When AuCa₂Si₃ (Fmmm) is calculated with DFT (r2SCAN), the G is 55 GPa and the elastic modulus is 132 GPa.
When SeF (P1) is calculated with r2SCAN+rVV10 (remark: without LO-TO splitting), the top zone-centre optical mode is 668 cm-1.
When ReB2-type WB2 (P63/mmc) is calculated with DFT (r2SCAN), the ΔH_f is -0.37 eV atom⁻¹.
We ran r2SCAN + spin-orbit coupling on electrons in Sb2Se3 (P21/m) (remark: The undoped crystal's own electrons and holes change the coefficient by 10 μV/K or more up to 10¹⁹ per cm³ at 600 K and up to 10¹⁹ at 900 K, and the second set's often at heavier doping and lower temperature too. Those values, of which some even have their sign reversed, hang on the gap, and on giving electrons and holes the same relaxation time. r2SCAN usually makes a gap too narrow. HSE06 gives these bands a gap of 0.42 eV) and found that its peak thermoelectric power factor per relaxation time at 300 K for a thermopower magnitude of 100 μV/K or more is 1.9 ×10¹⁰ W/(m K² s).
We ran r2SCAN+U on Cu₂RbCs₂F₇ (I4/mmm) and found that its electric field gradient V_zz at Cs is 1.84 ×10²¹ V/m², its Cs-site field-gradient asymmetry parameter is 0.00, its magnitude of C_Q(Cs) is 0.152 MHz, its highest NQR transition frequency for Cs is 0.033 MHz, its electric field gradient V_zz at Rb is -0.33 ×10²¹ V/m² and its Rb-site field-gradient asymmetry parameter is 0.00.
When Mg₅SrP₄ (P3̄m1) (+0.75% shear strain between [11-20] and [0001]) is calculated with hybrid DFT (HSE06), the average nearest-neighbor distance ⟨d_NN⟩ is 2.636 angstrom, the minimum distance from P to its nearest neighbors is 2.551 angstrom and the distance from phosphorus to the furthest atom in its first coordination sphere is 2.882 angstrom.
We ran AM05 on Sr2HfO4 (Pbam) and found that its calculated minimum direct band gap is 3.489 eV.
We ran DFT (r2SCAN) on Ga₃Ti₇Hf₃Sb₃ (P6̄2m) and found that its density of states at the Fermi energy is 0.52 per eV per atom.
We ran DFT (r2SCAN) on BaZnIn2Sn (Imm2) and found that its density of states at the Fermi energy is 0.27 per eV per atom.
When MnCa₄O₅ (I4/m) is calculated with DFT (r2SCAN), the incompressibility is 123 GPa.
When Au₆Rh₃Ba₁₄ (Cm) is calculated with DFT (r2SCAN), the V/N is 38.6 Å³ per atom.
When Mg3HgO4 (Pmn21) is calculated with DFT (r2SCAN), the Frohlich constant for electrons is 1.27, the electron-polaron binding energy E_b is 80 meV, the electron effective mass including polaronic renormalisation is 0.42 m₀, the hole Fröhlich coupling constant is 3.75, the polaron binding energy for holes is 247 meV and the mean LO phonon frequency ω_LO is 62 meV.
We ran DFT (r2SCAN) on AgGaAl5 (P4/mmm) and found that its real part ε_1 of the complex permittivity for 633 nm light is -32 and its ε_2 at 633 nm is 33.
We ran DFT (r2SCAN) on ZnAu₂CaSr (Imm2) (+2% uniaxial strain along [001], other dimensions held) and found that its softest optical mode frequency at q = 0 (negative if unstable) is 53.54 cm-1.
We ran DFT (r2SCAN) on SnAl₄S₇ (Pc) and found that its pressure derivative of the band gap is -9.3 meV/GPa, its calculated volumetric deformation potential of the energy gap is 0.32 eV and its bulk modulus (K) is 34.3 GPa.
We ran DD-RSH-CAM on a V_Hg center in Cd₂HgTe₂Se (Cmc2₁) and found that its (2+/0) transition level below the conduction band is 1.05 eV, its (0/2−) transition level above the valence band is 0.69 eV and its (0/2−) transition level below the conduction band is 0.66 eV.
When Fr₂CmO₃ (Cmc2₁) is calculated with DFT (r2SCAN), the net magnetic moment is 6 μB per formula unit, the magnetic polarization J is 0.47 T and the spin polarization at the Fermi level is 100 %.
We ran hybrid DFT (HSE06) on the (100) surface of Y2(CN2)3 (C2/m) (ending in N over C, from the bulk band edges) and found that its E_vac − E_CBM is 2.73 eV.
When B2 TlTb is calculated with DFT (r2SCAN), the plasma frequency is 4.28 eV, the root-mean-square Fermi velocity is 5.20 ×10⁵ m/s and the product of resistivity and mean free path is 19.6 ×10⁻¹⁶ Ω m².
We ran DFT (r2SCAN) on the Ge(111)–V₃Pt interface and found that its energy per unit interface area is 0.79 J/m^2.
When Ba3Au2Sn2 (C2/m) is calculated with DFT (r2SCAN), the elastic constant C11 is 56.7 GPa, the elastic constant C12 is 27.9 GPa, the elastic constant C13 is 23.0 GPa, the elastic constant C22 is 49.9 GPa, the elastic constant C23 is 26.5 GPa and the elastic constant C33 is 61.1 GPa.
We ran r2SCAN+rVV10 on C₆H₁₂N₂O₅S (P1̄) and found that its mean net atomic charge of C from Bader analysis is 0.23 e, its mean net atomic charge of H from Bader analysis is 0.34 e, its mean net atomic charge of O from Bader analysis is -1.39 e, its mean net atomic charge of N from Bader analysis is -1.27 e and its mean net atomic charge of S from Bader analysis is 4.05 e.
When Bi₂Mg₂Ca (P3̄m1) is calculated with r2SCAN+rVV10, the electric field gradient V_zz at Ca is -0.021 ×10²¹ V/m², the Ca-site field-gradient asymmetry parameter is 0.00, the magnitude of C_Q(Ca) is 0.020 MHz, the highest NQR transition frequency for Ca is 0.004 MHz, the electric field gradient V_zz at Mg is -0.043 ×10²¹ V/m² and the Mg-site field-gradient asymmetry parameter is 0.00.
When a (150)-oriented ZnTi₂N surface (Cmcm) is calculated with r2SCAN+rVV10, the work function Φ is 3.80 eV.
When β-manganese sulfide is calculated with hybrid DFT (HSE06), the calculated minimum direct band gap is 3.38 eV.
We ran diffusion Monte Carlo on cohesion (with LDA's fixed nodes, against r2SCAN+rVV10) on N₂H₈S₅ (P2₁/c) and found that its diffusion Monte Carlo correction to the cohesive energy is -0.07 eV atom⁻¹.
When La2Co2Si2C (C2/m) is calculated with DFT (r2SCAN), the plasma frequency is 2.59 eV, the root-mean-square Fermi velocity is 3.03 ×10⁵ m/s, the product of resistivity and mean free path is 24.4 ×10⁻¹⁶ Ω m², the minimum plasma frequency is 1.80 eV, the maximum plasma frequency is 3.02 eV and the ρ_0λ along the best axis is 18.0 ×10⁻¹⁶ Ω m².
When NH₅VSe₂O₇ (P2₁/m) is calculated with hybrid DFT (HSE06), the max abs(m) in V atomic spheres is 0.72 μB.
When LaCaN₄ (C2) is calculated with DFT (r2SCAN), the width of the hyperbolic region is 1.26 eV and the interband ε_2 averaged over 800–2500 nm is 11.
When a (101)-oriented α-sodium alanate surface (Na termination above H, from the bulk band edges) is calculated with DFT (r2SCAN), the E_vac − E_CBM is 0.77 eV.
We ran r2SCAN and r2SCAN+rVV10 on CsAlN₄H₈ (P4/n) and found that its electronic contribution to the dielectric constant is 2.81, its ε_ion is 5.94, its refractive index n is 1.68, its refractive index anisotropy (Δn) is 0.036, its sub-gap reflectivity R is 0.064 and its electronic dipole polarizability is 12.8 Å³ per formula unit.
We ran r2SCAN + spin-orbit coupling on holes in AgTlSe (Pnma) (remark: The undoped crystal's own electrons and holes change the coefficient by 10 μV/K or more up to 10¹⁸ per cm³ at 600 K and up to 10¹⁹ at 900 K, and the second set's often at heavier doping and lower temperature too. Those values, of which some even have their sign reversed, hang on the gap, and on giving electrons and holes the same relaxation time. r2SCAN usually makes a gap too narrow. HSE06 gives these bands a gap of 0.99 eV) and found that its thermopower at 900 K for a doping level of 1e+18 cm⁻³ is -16 uV/K, its thermopower at 900 K for a doping level of 1e+19 cm⁻³ is 485 uV/K, its thermopower at 900 K for a doping level of 1e+20 cm⁻³ is 341 uV/K and its thermopower at 900 K for a doping level of 1e+21 cm⁻³ is 162 uV/K.